Task: estimate the PET-OMat-S (machine-learned potential) result for Ge3Si5 (P3m1).
Answer: volume of the unit cell 172.4 Å³ and number of formula units Z 1

Q: What does DFT (r2SCAN) give for Ti$_6$C$_3$S$_2$ (C2/m)?
A: The volume of the unit cell is 290.3 Å³ and the number of formula units Z is 2.

Q: What does DFT-PBEsol give for Nb$_2$W$_2$CN$_2$ (P1)?
A: The volume of the unit cell (Z = 2) is 159.3 Å³ and the volume per atom is 11.38 Å³.

Task: estimate the DFT-PBEsol result for eta-AuSn$_4$ (Ccce).
Answer: volume of the unit cell 496.8 Å³ and number of formula units Z 4

Task: estimate the WC result for Cd$_2$GeSe$_4$ (I$\bar{4}$).
Answer: volume of the unit cell 365.7 Å³, number of formula units Z 2 and volume per atom 26.12 Å³

Q: What does r2SCAN+rVV10 give for Tl2HgTiSe4 (I-42m)?
A: The volume of the unit cell is 429.1 Å³, the number of atoms in the cell is 16 and the volume per atom is 26.82 Å³.

Task: estimate the DFT-PBEsol result for RuNi$_2$Cu$_2$Al$_5$ (P4/mmm).
Answer: volume of the unit cell 125.1 Å³, number of formula units Z 1 and volume per atom 12.51 Å³

Q: What does optB88-vdW give for CdHgS$_2$ (P3m1)?
A: The volume of the unit cell is 107.2 Å³ and the number of atoms in the cell is 4.

Q: What does hybrid DFT (HSE06) give for Ti$_2$ZnSi (P4/mmm)?
A: The volume of the unit cell is 59.24 Å³ and the number of atoms in the cell is 4.

Task: estimate the DFT (r2SCAN) result for fluorite-type LaH2 (Fm-3m).
Answer: volume of the unit cell 181.9 Å³, number of formula units Z 4 and volume per atom 15.16 Å³

Task: estimate the MACE-MPA-0 (machine-learned potential) result for Ba$_3$PbO$_5$ (P$\bar{4}$3m).
Answer: volume of the unit cell 198.0 Å³, number of formula units Z 1 and volume per atom 22.00 Å³

Q: What does DFT (r2SCAN) give for Fr$_2$LaInI$_6$ (Fm$\bar{3}$m)?
A: The volume of the unit cell (40 atoms) is 2169 Å³.

Q: What does r2SCAN+SOC give for PtPb2 (I4/mcm)?
A: The volume of the unit cell (12 atoms) is 284.3 Å³.

Task: estimate the HSEsol result for GaAl$_4$BP$_6$ (P3m1).
Answer: volume of the unit cell (Z = 1) 224.5 Å³ and volume per atom 18.71 Å³

Task: estimate the DFT-PBEsol result for CdHgZn3Te5 (Imm2).
Answer: volume of the unit cell 607.0 Å³, number of formula units Z 2 and volume per atom 30.35 Å³

Q: What does DFT (r2SCAN) give for Sn$_2$SSe (P4/nmm)?
A: The volume of the unit cell is 222.0 Å³ and the number of atoms in the cell is 8.

Task: estimate the HSE06+D3 result for AlB$_{31}$N$_{32}$ (Imm2).
Answer: volume of the unit cell 1143 Å³ and number of formula units Z 2

Q: What does PET-OMAD-S (machine-learned potential) give for BeGa$_2$Te$_3$Se (P1)?
A: The volume of the unit cell is 184.1 Å³ and the number of formula units Z is 1.

Task: estimate the DFT-PBE result for In2CO (P3m1).
Answer: volume of the unit cell (4 atoms) 68.32 Å³

Q: What does r2SCAN+rVV10 give for Pd$_3$S$_4$ (R$\bar{3}$m)?
A: The volume of the unit cell (hexagonal axes, 21 atoms) is 363.9 Å³.

Task: estimate the PET-OMAD-S (machine-learned potential) result for V$_3$CB$_2$ (Amm2).
Answer: volume of the unit cell 228.4 Å³, number of atoms in the cell 24 and volume per atom 9.517 Å³

Task: estimate the hybrid DFT (HSE06) result for NaLi$_2$PS$_4$ (P$\bar{4}$2m).
Answer: volume of the unit cell (8 atoms) 245.0 Å³

Task: estimate the MACE-MPA-0 (machine-learned potential) result for Ca3SnO (P4/mmm).
Answer: volume of the unit cell (5 atoms) 115.5 Å³ and volume per atom 23.09 Å³

Task: estimate the DFT (r2SCAN) result for Pb$_{15}$Zr$_{16}$ReO$_{48}$ (Cm).
Answer: volume of the unit cell (Z = 2) 2318 Å³

Task: estimate the DFT (LDA) result for Cd$_6$S$_2$Se$_3$Te (P3m1).
Answer: volume of the unit cell 322.6 Å³ and number of atoms in the cell 12

Task: estimate the DFT-PBE result for TaTiN$_2$ (Pmm2).
Answer: volume of the unit cell 41.64 Å³ and number of atoms in the cell 4

Q: What does DFT (r2SCAN) give for Ca$_4$Pd$_2$Pt (R$\bar{3}$m)?
A: The volume of the unit cell (hexagonal axes, Z = 3) is 514.3 Å³.

Task: estimate the vdW-DF result for Cd$_2$ZrO$_4$ (Imma).
Answer: volume of the unit cell 424.9 Å³ and number of formula units Z 4

Task: estimate the Stillinger-Weber (force field) result for HgZn$_5$S$_5$Se (P3m1).
Answer: volume of the unit cell 254.2 Å³, number of formula units Z 1 and volume per atom 21.18 Å³

Task: estimate the DFT (LDA) result for lithium oxide (Fm$\bar{3}$m).
Answer: volume of the unit cell (12 atoms) 94.81 Å³

Q: What does r2SCAN+rVV10 give for Cs2NaAsBr6 (Fm-3m)?
A: The volume of the unit cell (40 atoms) is 1326 Å³.

Q: What does DFT (r2SCAN) give for Ba2SiAl (R3m)?
A: The volume of the unit cell (hexagonal axes, Z = 3) is 456.9 Å³.